Calculations on Ir$_4$La$_8$Sr (space group C2/m) with DFT (r2SCAN) yield an E$_{hull}$ of 5 meV atom⁻¹, an E$_{coh}$ of 5.38 eV atom⁻¹, a total density of states (TDOS) at E$_F$ of 0.81 per eV per atom, an unrenormalised electronic heat capacity coefficient of 25.0 mJ/(mol K²), a calculated density of 7.00 g cm⁻³ and a formation enthalpy with spin-orbit coupling of -0.601 eV atom⁻¹.
Calculations on AuNbTiHf (space group P4mm) with PBEsol+DMFT yield an electronic specific heat coefficient of 10.300 mJ/(mol K²).
With DFT (r2SCAN), we obtain for GaSc$_4$GeO (space group Cmcm) an E$_{hull}$ of 74 meV atom⁻¹, an E$_{coh}$ of 5.10 eV atom⁻¹, a total density of states (TDOS) at E$_F$ of 0.61 per eV per atom, an unrenormalised electronic heat capacity coefficient of 10.01 mJ/(mol K²) and a calculated density of 4.39 g cm⁻³.
With DFT (r2SCAN), we obtain for Ir$_6$MnTi (space group P4/mmm) an E$_{hull}$ of 20 meV atom⁻¹, an E$_{coh}$ of 6.83 eV atom⁻¹, a total density of states (TDOS) at E$_F$ of 0.80 per eV per atom, an unrenormalised electronic heat capacity coefficient of 15.04 mJ/(mol K²), a calculated density of 18.46 g cm⁻³ and a formation enthalpy with spin-orbit coupling of -0.499 eV atom⁻¹.
With DFT (r2SCAN), we obtain for Au$_3$Sc$_5$ (space group P6$_3$/mcm) an E$_{hull}$ of 62 meV atom⁻¹, an E$_{coh}$ of 4.49 eV atom⁻¹, a total density of states (TDOS) at E$_F$ of 1.31 per eV per atom, an unrenormalised electronic heat capacity coefficient of 24.64 mJ/(mol K²), a calculated density of 8.19 g cm⁻³ and a formation enthalpy with spin-orbit coupling of -0.738 eV atom⁻¹.
Calculations on UCo3 (space group R-3m) with DFT (r2SCAN) yield an E$_{hull}$ of 10 meV atom⁻¹, an E$_{coh}$ of 4.98 eV atom⁻¹, a total density of states (TDOS) at E$_F$ of 1.06 per eV per atom, an unrenormalised electronic heat capacity coefficient of 9.96 mJ/(mol K²), a calculated density of 12.47 g cm⁻³ and a formation enthalpy with spin-orbit coupling of -0.097 eV atom⁻¹.
With DFT (r2SCAN), we obtain for Nb4VSi3 (space group I4/mcm) an E$_{hull}$ of 10 meV atom⁻¹, an E$_{coh}$ of 6.26 eV atom⁻¹, a total density of states (TDOS) at E$_F$ of 0.41 per eV per atom, an unrenormalised electronic heat capacity coefficient of 7.68 mJ/(mol K²) and a calculated density of 6.87 g cm⁻³.
Calculations on Cu$_2$NaK$_2$Br$_6$ (space group C2/m) with r²SCAN+rVV10 yield an E$_{hull}$ of 64 meV atom⁻¹, an E$_{coh}$ of 3.00 eV atom⁻¹, a total density of states (TDOS) at E$_F$ of 0.38 per eV per atom, an unrenormalised electronic heat capacity coefficient of 9.9 mJ/(mol K²) and a calculated density of 3.54 g cm⁻³.
Calculations on Pd$_{13}$Te$_3$ (space group Fd-3m) with DFT (r2SCAN) yield a phonon contribution to the entropy (T = 50 K) of 114 J/(mol K), a phonon contribution to the entropy (T = 100 K) of 291 J/(mol K), a phonon contribution to the entropy (T = 200 K) of 533 J/(mol K), a phonon contribution to the entropy (T = 298 K) of 685 J/(mol K), a phonon contribution to the entropy (T = 600 K) of 960 J/(mol K) and a phonon contribution to the entropy (T = 1000 K) of 1163 J/(mol K).
Calculations on zirconium-silicon glass (79 at.% Zr and 21 at.% Si) with DFT (r2SCAN) (remark: a learned potential made the glass) yield a vibrational entropy at 300 K of 4.14 k_B per atom and an energy of zero-point motion of 31.4 meV atom⁻¹.
With DFT (r2SCAN), we obtain for Cu2Au4Ge (space group Cmmm) an E$_{hull}$ of 95 meV atom⁻¹, an E$_{coh}$ of 3.57 eV atom⁻¹, a total density of states (TDOS) at E$_F$ of 0.33 per eV per atom, an unrenormalised electronic heat capacity coefficient of 5.39 mJ/(mol K²), a calculated density of 14.21 g cm⁻³ and a formation enthalpy with spin-orbit coupling of 0.051 eV atom⁻¹.
With PBEsol+DMFT, we obtain for VMn$_2$Si (space group F-43m) an electronic specific heat coefficient of 57.28 mJ/(mol K²).
Calculations on Ca6AuIn2 (space group P42/mnm) with DFT (r2SCAN) yield an E$_{hull}$ of 17 meV atom⁻¹, an E$_{coh}$ of 2.83 eV atom⁻¹, a total density of states (TDOS) at E$_F$ of 0.33 per eV per atom, an unrenormalised electronic heat capacity coefficient of 7.11 mJ/(mol K²), a calculated density of 3.95 g cm⁻³ and a formation enthalpy with spin-orbit coupling of -0.527 eV atom⁻¹.
With PBEsol+DMFT, we obtain for the Al$_2$ZnNi$_2$(0001) surface (space group P-3m1) (4.9 Å thick film) an electronic specific heat coefficient of 6.075 mJ/(mol K²).
With DFT (r2SCAN), we obtain for Sr2NiZn4Ga3 (space group P-4m2) an E$_{hull}$ of 86 meV atom⁻¹, an E$_{coh}$ of 2.59 eV atom⁻¹, a total density of states (TDOS) at E$_F$ of 0.39 per eV per atom, an unrenormalised electronic heat capacity coefficient of 9.2 mJ/(mol K²) and a calculated density of 6.00 g cm⁻³.
Calculations on V12AuSi3 (space group Pmmm) with DFT (r2SCAN) yield an E$_{hull}$ of 16 meV atom⁻¹, an E$_{coh}$ of 4.99 eV atom⁻¹, a total density of states (TDOS) at E$_F$ of 1.15 per eV per atom, an unrenormalised electronic heat capacity coefficient of 43.5 mJ/(mol K²), a calculated density of 7.01 g cm⁻³ and a formation enthalpy with spin-orbit coupling of -0.408 eV atom⁻¹.
With DFT (r2SCAN), we obtain for ScZr2Al (space group I4/mmm) an E$_{hull}$ of 44 meV atom⁻¹, an E$_{coh}$ of 5.01 eV atom⁻¹, a total density of states (TDOS) at E$_F$ of 0.84 per eV per atom, an unrenormalised electronic heat capacity coefficient of 7.92 mJ/(mol K²) and a calculated density of 4.99 g cm⁻³.
With PBEsol+DMFT, we obtain for ZnNb$_3$ (space group Pm-3m) an electronic specific heat coefficient of 14.924 mJ/(mol K²).
With r²SCAN+rVV10, harmonic, we obtain for AlCdSbTe (space group Pmn2$_1$) an upper edge divided by lower edge of the lowest-frequency gap in the r2SCAN phonon spectrum (set to 1 without a gap) of 1.12, a zero-point energy (r2SCAN) of 27.9 meV atom⁻¹ and a harmonic vibrational entropy at 298 K from r2SCAN of 160.4 J/(mol K).
With DFT (r2SCAN), we obtain for AuPd$_2$Sr$_8$ (space group C2/m) an E$_{hull}$ of 31 meV atom⁻¹, an E$_{coh}$ of 2.75 eV atom⁻¹, a total density of states (TDOS) at E$_F$ of 0.64 per eV per atom, an unrenormalised electronic heat capacity coefficient of 16.6 mJ/(mol K²), a calculated density of 4.02 g cm⁻³ and a formation enthalpy with spin-orbit coupling of -0.390 eV atom⁻¹.
Calculations on Mg2Ir3Al9 (space group Cmcm) with DFT (r2SCAN) yield an E$_{hull}$ of 30 meV atom⁻¹, an E$_{coh}$ of 4.69 eV atom⁻¹, a total density of states (TDOS) at E$_F$ of 0.31 per eV per atom, an unrenormalised electronic heat capacity coefficient of 10.1 mJ/(mol K²), a calculated density of 6.41 g cm⁻³ and a formation enthalpy with spin-orbit coupling of -0.601 eV atom⁻¹.
Calculations on Al$_2$GaAg$_8$ (space group C2/m) with DFT (r2SCAN) yield an E$_{hull}$ of 38 meV atom⁻¹, an E$_{coh}$ of 3.02 eV atom⁻¹, a total density of states (TDOS) at E$_F$ of 0.27 per eV per atom, an unrenormalised electronic heat capacity coefficient of 7.0 mJ/(mol K²) and a calculated density of 8.92 g cm⁻³.
With DFT (r2SCAN), we obtain for Ir$_3$RuSc$_4$ (space group I4/mmm) an E$_{hull}$ of 1 meV atom⁻¹, an E$_{coh}$ of 6.50 eV atom⁻¹, a total density of states (TDOS) at E$_F$ of 0.29 per eV per atom, an unrenormalised electronic heat capacity coefficient of 5.44 mJ/(mol K²), a calculated density of 10.82 g cm⁻³ and a formation enthalpy with spin-orbit coupling of -1.009 eV atom⁻¹.
Calculations on Ce2PaO6 (space group Immm) with DFT (r2SCAN) yield an E$_{hull}$ of 0.0 meV atom⁻¹, an E$_{coh}$ of 7.40 eV atom⁻¹, a total density of states (TDOS) at E$_F$ of 0.52 per eV per atom, an unrenormalised electronic heat capacity coefficient of 11.07 mJ/(mol K²), a calculated density of 8.23 g cm⁻³ and a formation enthalpy with spin-orbit coupling of -3.925 eV atom⁻¹.